Y<sub>2</sub>FeAg (P4/mmm, #123) by PET-OMat-S (machine-learned potential) => modulus of rigidity (Hill average) 24.90 GPa, modulus of elasticity (Hill average) 66.84 GPa, C<sub>11</sub> 121.3 GPa, C<sub>12</sub> 40.15 GPa, C<sub>13</sub> 57.89 GPa, C<sub>33</sub> 84.57 GPa
CsGeBiCl<sub>6</sub> (P312, #149), lattice parameters set to CsGeBiBr<sub>6</sub> values by PET-OMAD-S (machine-learned potential) => modulus of rigidity (Hill average) 1.76 GPa, modulus of elasticity (Hill average) 4.75 GPa, C<sub>11</sub> 13.09 GPa, C<sub>12</sub> 9.93 GPa, C<sub>13</sub> 1.36 GPa, C<sub>33</sub> 5.63 GPa
RbCd<sub>4</sub>P<sub>2</sub>Bi (R-3m, #166) by PET-OMat-S (machine-learned potential) => modulus of rigidity (Hill average) 15.11 GPa, modulus of elasticity (Hill average) 38.87 GPa, C<sub>11</sub> 62.04 GPa, C<sub>12</sub> 25.14 GPa, C<sub>13</sub> 16.38 GPa, C<sub>33</sub> 41.12 GPa
MnCr<sub>2</sub>Co<sub>5</sub> (Cmmm, #65) by SevenNet-0 (machine-learned potential) => modulus of rigidity (Hill average) 59.92 GPa, modulus of elasticity (Hill average) 161.2 GPa, Poisson's ratio (Voigt–Reuss–Hill average) 0.345, polycrystalline longitudinal elastic wave velocity v<sub>l</sub> 5.384 km/s, polycrystalline transverse sound velocity 2.621 km/s, Debye temperature Θ<sub>D</sub> from the average sound velocity 396.7 K
Fe<sub>7</sub>Pt<sub>6</sub> (R-3m, #166) by PET-OMat-S (machine-learned potential) => modulus of rigidity (Hill average) 73.86 GPa, modulus of elasticity (Hill average) 198.5 GPa, C<sub>11</sub> 299.2 GPa, C<sub>12</sub> 146.3 GPa, C<sub>13</sub> 149.2 GPa, C<sub>33</sub> 455.4 GPa
PdNi<sub>5</sub>B<sub>2</sub> (Immm, #71) by MACE-MPA-0 (machine-learned potential) => modulus of rigidity (Hill average) 64.29 GPa, modulus of elasticity (Hill average) 171.8 GPa, Poisson's ratio (Voigt–Reuss–Hill average) 0.337, polycrystalline longitudinal elastic wave velocity v<sub>l</sub> 5.595 km/s, polycrystalline transverse sound velocity 2.777 km/s, Debye temperature Θ<sub>D</sub> from the average sound velocity 423.8 K
SnV2Te4 (C2/m) by PET-OMat-S (machine-learned potential) => modulus of rigidity (Hill average) 22.50 GPa, modulus of elasticity (Hill average) 55.14 GPa, Poisson's ratio (Voigt–Reuss–Hill average) 0.226, polycrystalline longitudinal elastic wave velocity v<sub>l</sub> 3.104 km/s, polycrystalline transverse sound velocity 1.848 km/s, Debye temperature Θ<sub>D</sub> from the average sound velocity 204.8 K
ScInGaAlS6 (R3) by PBEsol => modulus of rigidity (Hill average) 29.90 GPa, modulus of elasticity (Hill average) 78.37 GPa, C<sub>11</sub> 121.6 GPa, C<sub>12</sub> 56.01 GPa, C<sub>13</sub> 39.63 GPa
TaNbWAl (P4/mmm), 2 + 2 superlattice by PET-MAD-S 1.6 (machine-learned potential) => modulus of rigidity (Hill average) 73.76 GPa, modulus of elasticity (Hill average) 193.0 GPa, C<sub>11</sub> 249.0 GPa, C<sub>12</sub> 128.5 GPa, C<sub>13</sub> 127.5 GPa, C<sub>33</sub> 243.9 GPa
CTe<sub>2</sub> (carbon ditelluride) (P4<sub>2</sub>/mnm, #136), at 0.5 GPa by r²SCAN+D3(BJ) => modulus of rigidity (Hill average) 2.79 GPa, modulus of elasticity (Hill average) 7.60 GPa, C<sub>11</sub> 9.43 GPa, C<sub>12</sub> 8.54 GPa, C<sub>13</sub> 8.51 GPa
Fe<sub>7</sub>Al<sub>2</sub> (P-3m1, #164) by MEAM (force field) => modulus of rigidity (Hill average) 79.01 GPa, modulus of elasticity (Hill average) 201.7 GPa, C<sub>11</sub> 273.7 GPa, C<sub>12</sub> 95.16 GPa, C<sub>13</sub> 79.80 GPa, C<sub>33</sub> 297.1 GPa
LuZrSbO<sub>6</sub> (P312, #149), lattice parameters set to LaZrSbO<sub>6</sub> values by PBEsol => modulus of rigidity (Hill average) 55.88 GPa, modulus of elasticity (Hill average) 140.0 GPa, C<sub>11</sub> 210.7 GPa, C<sub>12</sub> 83.00 GPa, C<sub>13</sub> 45.73 GPa